Ni5AlSe2 (I4/mmm) by r2SCAN+rVV10 => volume of the unit cell 230.2 Å³, number of atoms in the cell 16
Mn2FeSi (F-43m, cubic) by HSE03 (remark: not the ground state; doubtful) => volume of the unit cell 221.8 Å³, number of atoms in the cell 16, volume per atom 13.87 Å³
Ni2Pd6CuAu3Al6 (Cm, monoclinic) by r²SCAN => volume of the unit cell 1020 Å³, number of atoms in the cell 72, volume per atom 14.17 Å³
PbGe (P3m1) by PBEsol => volume of the unit cell (6 atoms) 172.5 Å³
C6H8Cl2N2Pt (P2/c, monoclinic) by r2SCAN+rVV10 => volume of the unit cell (38 atoms) 425.6 Å³, volume per atom 11.20 Å³
HfZrTi2O8 (I-4, tetragonal) by MACE-MPA-0+D3(BJ) (machine-learned potential) => volume of the unit cell 260.0 Å³, number of formula units Z 2
PdSe (P42/m, tetragonal) by PET-OMAD-S (machine-learned potential) => volume of the unit cell (16 atoms) 311.2 Å³
Zn2As2O7 (P-1) by MACE-MPA-0 (machine-learned potential) => volume of the unit cell (Z = 2) 277.6 Å³
UOs3B (Pm-3m, cubic) by PBEsol => volume of the unit cell (5 atoms) 72.10 Å³
GaAl2N3 (P3m1, trigonal) by r²SCAN => volume of the unit cell 65.36 Å³, number of formula units Z 1
Cs5AuBi2 (I4/mcm) by r2SCAN+rVV10 => volume of the unit cell 1582 Å³, number of atoms in the cell 32, volume per atom 49.45 Å³
Zr6CoAs2 (P-62m, hexagonal) by r2SCAN+rVV10 => volume of the unit cell 172.6 Å³, number of atoms in the cell 9, volume per atom 19.18 Å³
AgIn2AsTe2 (I-4m2) by r²SCAN => volume of the unit cell (Z = 2) 385.0 Å³, volume per atom 32.08 Å³
Heusler Pd2MnSb (Fm-3m) by PBE => volume of the unit cell 271.4 Å³, number of formula units Z 4
Ca2TiBiO6 (R3, rhombohedral) by PBEsol => volume of the unit cell (hexagonal axes, 30 atoms) 392.4 Å³
Y4AuN3 (P63/mmc, hexagonal) by r²SCAN => volume of the unit cell 271.8 Å³, number of atoms in the cell 16, volume per atom 16.99 Å³
BaSr3Au4Pb4 (C2/m, monoclinic) by SevenNet-l3i5 (machine-learned potential) => volume of the unit cell 742.7 Å³, number of formula units Z 2
GaN (R-3m, rhombohedral) by MACE-MPA-0 (machine-learned potential) => volume of the unit cell (hexagonal axes, Z = 6) 150.5 Å³
Co4Sb4SeS3 (R3, rhombohedral) by HSE06 => volume of the unit cell (hexagonal axes, 36 atoms) 600.2 Å³
GdSiO3(OH) (P21/c) by r²SCAN => volume of the unit cell (28 atoms) 321.7 Å³, volume per atom 11.49 Å³
LiAuMoSe4 (I-4) by PBEsol => volume of the unit cell (14 atoms) 363.5 Å³
K3Cu3As2 (R-3m) by TM => volume of the unit cell (hexagonal axes) 557.7 Å³, number of atoms in the cell 24
Rb3WO3F3 (R3, rhombohedral) by r2SCAN+D3(BJ) => volume of the unit cell (hexagonal axes, Z = 3) 561.3 Å³
Al3InNP3 (Cm, monoclinic) by PBEsol => volume of the unit cell (Z = 2) 300.0 Å³